Calculated properties

Within r2SCAN+rVV10 with HSE06 band edges, a F dopant on a S site in niobium trisulfide (P2₁/c) (at (0.13, 0.07, 0.92) on a 4e lattice site) (remark: further charges may be stable) is found to have an unpaired-electron count n_unp at a net charge of 0 of 1 and an unpaired-electron count n_unp at a net charge of -1 of 0.00. Ti₃SeTe₅ (P3m1) was studied in DFT (LDA), where its DOS near E_F (about ±0.2 eV) equals 0.482 states/eV per atom. Sc₂Co₂Si (C2/c) was studied in MACE-MPA-0 (machine-learned potential), where its Hill-averaged shear modulus G_H equals 46.55 GPa, its Hill-averaged Young's modulus equals 123.0 GPa, its VRH Poisson's ratio equals 0.321, its longitudinal sound velocity v_l (polycrystalline) equals 5.835 km/s, its S-wave velocity of the polycrystalline material equals 2.996 km/s and its Debye characteristic temperature from elastic data equals 404.1 K. CuIn (C2/m) was studied in DFT-r2SCAN, where its occupation n_3d per Cu atom equals 9.7, its centroid of the occupied Cu 3d PDOS (E_F = 0) equals -3.59 eV, its occupation n_5s per In atom equals 1.2, its centroid of the occupied In 5s PDOS (E_F = 0) equals -6.04 eV, its occupation n_5p per In atom equals 2.3 and its centroid of the occupied In 5p PDOS (E_F = 0) equals -3.83 eV. Within r2SCAN+rVV10, Cs₃LaTb₂Te₆ (C2/m) (remark: 4f levels left out) is found to have a calculated bandgap of 1.65 eV. Within DFT-HSE06, SrS3 (Aea2) is found to have a calculated minimum direct energy gap of 2.07 eV and a bandgap calculated with spin–orbit coupling (SOC) of 2.07 eV. Within DFT-HSE06, β-barium orthotitanate is found to have a calculated minimum direct energy gap of 5.92 eV. Sc₆Cu₅Ag (Cmmm) was studied in DFT-r2SCAN, where its average Bader volume of Sc equals 11.7 Å3, its average Bader volume of Cu equals 22.7 Å3 and its average Bader volume of Ag equals 26.0 Å3. Within DFT-r2SCAN, an oxygen–hafnium divacancy in monoclinic hafnium oxide (remark: the host may rearrange around v_Hf–v_O(0)) is found to have a metastable (0/−1) thermodynamic transition level above the valence band edge of 0.94 eV. Within DFT-r2SCAN, Sc₂WRu₅B₂ (P4/mbm) is found to have a Bader partial charge averaged over Sc sites of 1.60 e, a Bader partial charge averaged over W sites of 0.68 e, a Bader partial charge averaged over Ru sites of -0.64 e and a Bader partial charge averaged over B sites of -0.35 e. A Fe dopant on a Ta site in aluminum tantalate (I4₁md) was studied in r2SCAN with HSE06 band edges, where its (0/−1) thermodynamic transition level above the valence band edge equals 1.39 eV, its (0/−1) thermodynamic transition level below the conduction band edge equals 2.89 eV, its (−1/−2) thermodynamic transition level above the valence band edge equals 1.78 eV, its (−1/−2) thermodynamic transition level below the conduction band edge equals 2.49 eV, its (−2/−3) thermodynamic transition level above the valence band edge equals 4.10 eV and its (−2/−3) thermodynamic transition level below the conduction band edge equals 0.18 eV. The Pd interstitial in β-gallium oxide (C2/m) was studied in DFT-HSE06 (remark: further charges may be stable), where its (+4/+2) thermodynamic transition level above the valence band edge equals 1.16 eV, its (+4/+2) thermodynamic transition level below the conduction band edge equals 3.05 eV, its (+2/+1) thermodynamic transition level above the valence band edge equals 2.08 eV, its (+2/+1) thermodynamic transition level below the conduction band edge equals 2.13 eV, its (+1/0) thermodynamic transition level above the valence band edge equals 2.79 eV and its (+1/0) thermodynamic transition level below the conduction band edge equals 1.42 eV. Ag₃Al₄ (R3̄m) was studied in r2SCAN+D4, for the best-conducting or the mean polarisation, where its E_pl of the lowest plasmon mode (best-conducting or average polarization) equals 11.39 eV. Within DFT-r2SCAN, Zr₁₀Si₇ (P3̄1m) (remark: metallic, and in good metals electrons carry most of the heat) is found to have a ratio of bulk modulus to shear modulus of 1.60, a longitudinal speed of sound of 6.55 km/s, a shear-wave speed c_s of 3.82 km/s, a Debye velocity of 4.24 km/s, a Debye temperature (Θ_D) of 473 K and a glass limit of κ_lat of 1.1 W/(m·K). SrMgCuSi₂ (I4̄m2) was studied in DFT-r2SCAN, where its heat of formation equals -0.35 eV atom⁻¹. MnFePd3Ni3 (P4mm) was studied in DFT-PBEsol, where its DOS near E_F (about ±0.4 eV) equals 0.872 states/eV per atom, its spin polarization ratio near the Fermi energy equals -27.78 % and its highest spin moment of any atom equals 3.461 Bohr magnetons. Within DFT-r2SCAN, full-Heusler Ru₂TiGe (absolute temperature 300 K) is found to have a median mean free path (MFP) of heat-conducting phonons of 29 nm, a thermal-conductivity-weighted median phonon group velocity of 2.8 km/s and a median lifetime of heat-carrying phonons of 11 ps. Within DFT-r2SCAN, Ag₂GaSn (P2₁/m) is found to have an imaginary part of the interband dielectric function at 3 eV of 9.6 and an imaginary part of the interband dielectric function at 5 eV of 3.6. Within PET-OMat-S (machine-learned potential), CuNbAl₂ (P4/mmm) is found to have an elastic constant C44 of 91.84 GPa, a VRH Poisson's ratio of 0.240, a longitudinal sound velocity v_l (polycrystalline) of 6.512 km/s, a S-wave velocity of the polycrystalline material of 3.808 km/s and a Debye characteristic temperature from elastic data of 509.0 K. Within r2SCAN shifted to the HSE06 gap, CsNF₆ (R3̄m) is found to have a RI at 589 nm (polarization ⊥ c) of 1.53 and a refractive index n_c at 589 nm of 1.54. Within PBE0, half-Heusler TiIrAs is found to have a calculated E_g^dir of 2.239 eV. Tl2Mn(SO4)2·6H2O (P21/c) was studied in r2SCAN+U+rVV10, where its occupation n_6s per Tl atom equals 2.0, its band center ε_6s − E_VBM of occupied Tl states equals -3.39 eV, its occupation n_6p per Tl atom equals 0.5, its band center ε_6p − E_VBM of occupied Tl states equals -4.25 eV, its occupation n_3d per Mn atom equals 5.2 and its band center ε_3d − E_VBM of occupied Mn states equals -1.93 eV. Within r2SCAN with HSE06 band edges, a native O interstitial in pectolite (NaCa₂Si₃O₈(OH)) is found to have an unpaired-electron count n_unp at a net charge of +2 of 0.00, an unpaired-electron count n_unp at a net charge of +1 of 1, an unpaired-electron count n_unp at a net charge of 0 of 0.00 and an unpaired-electron count n_unp at a net charge of -2 of 0.00. Within DFT-r2SCAN, YNbRu₂ (Fm3̄m) is found to have a lightness (L*) of 78, a redness (a*) of -1, a yellowness (b*) of 4 and a CIELAB chroma C* of 4.